Calculated properties

According to r2SCAN+U, BaSrTiF6 (Pbcn) (remark: the magnetic order is undecided) has a net magnetic moment of 0.2 μB per atom.

According to r²SCAN, Ir2Sn2SeS (Pc) (-2.4% biaxial strain in the (010) plane) has a hole mass (harmonic mean over directions) of 0.369 m_e, an energy relative to the unstrained cell of 20.93 meV/atom and a mean in-plane stress, positive in tension of -7.372 GPa.

According to r²SCAN, the (130) facet of Pr-Rh-Cu compound Pr2Rh2Cu (No. 64) has a work function of 3.1 eV.

At the GGA-PBEsol level, ordered Cs0.5Rb0.5InO (No. 8) shows a formation energy of -1.1 eV per atom.

According to r²SCAN, Np2PuS6 (Immm) has an energy above hull of 26 meV/atom, a cohesive energy of 5.15 eV/atom, a density of 7.38 g/cm³ and a formation energy with spin-orbit coupling of -1.835 eV/atom.

According to LAK, the Sc-Ir-Ga compound Sc3Ir2Ga (No. 123) has a volume of 18 Å³ per atom.

At the r2SCAN+rVV10 level, K4SnCl6 (R-3c) shows a band centre from the valence band top (filled shells, Cl 3p) of -2.55 eV.

According to r2SCAN+rVV10, Sb0.5Se0.39P0.11 glass (remark: a learned potential made the glass) has a density of 5.348 g/cm³, a Young's modulus of 26.181 GPa, a mean coordination of 2.773, a mean bond length of 2.679 Å and a formation energy of -0.052 eV/atom.

At the HSE06 level, C16H13N3O (No. 7) shows a calculated least direct gap of 3.46 eV and a calculated band gap with spin-orbit coupling of 3.41 eV.

According to r²SCAN, Pm6WO12 (promethium tungsten oxide) (No. 148) has an electron density of states mass of 14 m_e, an effective density of conduction states at 300 K of 1.3e+21 per cm³, a distance to the next conduction band of 0.05 eV, a hole mass of 3.5 m_e, a hole density of states mass of 11 m_e and an effective density of valence states at 300 K of 9e+20 per cm³.

According to HSE06, CdRhNpO6 (cadmium rhodium neptunium oxide) (No. 163) has a calculated least direct gap of 1.29 eV.

At the optB88-vdW level, Cl6CsInKY (No. 146) shows a mean electron effective mass of 1.08 electron masses.

According to r2SCAN with HSE06 band edges, the N_Al defect in ordered Sc0.125Al0.875N (No. 8) (2a (0.51, 0, 0.01)) has a unpaired electrons (charge +2) of 0.00, a unpaired electrons (charge 0) of 0.00, a unpaired electrons (charge -1) of 1, a unpaired electrons (charge -2) of 0.00, a unpaired electrons (charge -3) of 1 and a unpaired electrons (charge -4) of 0.00.

According to r²SCAN, the Nb-Co compound Nb2Co (No. 140) ((110) plane strained biaxially by +3%, remaining dimensions unchanged) has a calculated band gap of 0.0 eV.

At the GGA-PBEsol level, SnGeSiO6 (P312) (-1.5% biaxial strain in the (0001) plane) shows an energy relative to the unstrained cell of 6.818 meV/atom and a mean in-plane stress, positive in tension of -7.666 GPa.

According to r2SCAN+rVV10, SrPa2Se5 (strontium protactinium selenide) (No. 140) has a resistivity times mean free path along worst axis of 260 ×10⁻¹⁶ Ω m² and a spin polarisation of current of 100 %.